Computed values

| Crystal | Symmetry | Functional | Remark | Result |
|---|---|---|---|---|
| ZnCrS₂ | Pm | r2SCAN meta-GGA | - | cell volume 159.7 Å³; number of formula units Z 2 |
| Sr₂La₆Cu₃TiO₁₆ | Cmmm | r2SCAN meta-GGA | - | cell volume (Z = 2) 759.9 Å³ |
| PbSiC₂ | P3m1 | SevenNet-l3i5 (machine-learned potential) | - | cell volume (Z = 2) 113.8 Å³; volume per atom 14.22 Å³ |
| cubic Ag₂O | Pn3̄m | DFT (PBE) | - | cell volume 111.3 Å³; number of formula units Z 2 |
| Mg6AgSn | P4/mmm | TPSS | - | cell volume 170.6 Å³; number of atoms in the cell 8 |
| LaPd₂Ga | R3̄m | SCAN+rVV10 | - | cell volume (hexagonal axes) 244.1 Å³; number of atoms in the cell 12 |
| Al₆GaBP₈ | F4̄3m | r²SCAN+SOC | - | cell volume 1238 Å³; number of formula units Z 4 |
| WSeTe | P6̄m2 | PBE+D3(BJ) | - | cell volume 131.8 Å³; number of formula units Z 2 |
| LuPb | Cmcm | r²SCAN+SOC | - | cell volume 217.6 Å³; number of formula units Z 4 |
| Sr₂SnTiO₆ | P4/mmm | AM05 | - | cell volume (10 atoms) 127.2 Å³ |
| Ca₃V₂O₇ | I4/mmm | CHGNet 0.3.0 (machine-learned potential) | - | cell volume (Z = 2) 288.8 Å³ |
| SnNb3(PO4)6 | R3 | r2SCAN meta-GGA | - | cell volume (hexagonal axes, Z = 3) 1457 Å³; volume per atom 14.28 Å³ |
| IrPtCu₂ | R3̄m | r2SCAN meta-GGA | - | cell volume (hexagonal axes, Z = 3) 160.4 Å³ |
| Pd₅GeSi₄ | P4/mmm | DFT (PBEsol) | - | cell volume 142.7 Å³; number of formula units Z 1; volume per atom 14.27 Å³ |
| Ag₂InGaSe₄ | I4̄2m | DFT-LDA | - | cell volume 404.1 Å³; number of atoms in the cell 16; volume per atom 25.25 Å³ |
| wolframite NiWO₄ | - | HSE06 hybrid DFT | - | cell volume 128.3 Å³; number of formula units Z 2 |
| AmPd₂ | Fd3̄m | r2SCAN meta-GGA | - | cell volume 462.5 Å³; number of atoms in the cell 24; volume per atom 19.27 Å³ |
| MnFeNi₂ | Pmmm | PET-OMat-S (machine-learned potential) | doubtful: it relaxed to a cell whose proportions differ from the given one's by over 8% | cell volume 46.85 Å³; number of atoms in the cell 4 |
| Li5Ca3C6N3(CN2) | Cm | r2SCAN meta-GGA | - | cell volume (Z = 2) 486.4 Å³ |
| C | Fd-3m | DFT-LDA | - | cell volume (8 atoms) 44.97 Å³ |
| Ca₇Mn₈BTe₈O₄₈ | P1 | r²SCAN+U | - | cell volume (72 atoms) 895.7 Å³; volume per atom 12.44 Å³ |
| Ti₃V₃C₅N | P4/mmm | r2SCAN meta-GGA | - | cell volume 113.0 Å³; number of formula units Z 1 |
| Al₅GaSb₅As | P1 | r²SCAN+D4+SOC | - | cell volume 334.3 Å³; number of atoms in the cell 12 |
| La6Rh3Cu | P21/m | r2SCAN meta-GGA | - | cell volume (20 atoms) 587.4 Å³ |
| CH₇N₃O₃ | P2₁/c | MACE-MPA-0+D3(BJ) (machine-learned potential) | doubtful: it relaxed to a cell whose proportions differ from the given one's by over 8% | cell volume (56 atoms) 499.8 Å³ |
| PtS | P6₃mc | PET-OMat-S (machine-learned potential) | - | cell volume 76.65 Å³; number of formula units Z 2 |
| V₃CAs | Cmcm | DFT (PBEsol) | - | cell volume 234.6 Å³; number of atoms in the cell 20 |
| ZrTi₃NbN₅ | I4mm | PET-OMat-S (machine-learned potential) | - | cell volume (Z = 2) 209.9 Å³ |
| D022 VAl₃ | - | DFT (PBEsol) | - | cell volume 115.4 Å³; number of formula units Z 2 |
| alpha-PbAlO(BO₃) | - | PBE0 | - | cell volume 327.0 Å³; number of atoms in the cell 28 |
| K₃PdMnO₄ | Cmcm | PBE+U | - | cell volume 661.0 Å³; number of atoms in the cell 36 |
| Sr₂Zn₃Si | Fmmm | r2SCAN meta-GGA | - | cell volume (Z = 8) 1171 Å³ |